First-principles data

Ti₄S₃O₃ (space group C2, no. 5) was studied in PBEsol+DMFT, where its Sommerfeld parameter γ equals 26.62 mJ/(mol K²).
Measurements on Mo2B (I4/mcm) find a Sommerfeld coefficient of 8.52 mJ/(mol K²). Within r2SCAN with the coupling to phonons, dimolybdenum boride (space group I4/m, no. 87) (spin-orbit: if heavy) is found to have a r2SCAN electronic specific heat coefficient γ, including any spin-orbit correction of 8.02 mJ/(mol K²).
PtCo4Ni3 (space group Pmm2) was studied in PBEsol+DMFT, where its Sommerfeld parameter γ equals 163.76 mJ/(mol K²).
Within r2SCAN, Ni₄₄P₂₅Pt₁₆Au₁₅ glass (remark: a learned potential made the glass) is found to have a vibrational entropy at 300 K of 4.11 k_B per atom and a vibrational zero-point energy of 34.5 meV per atom.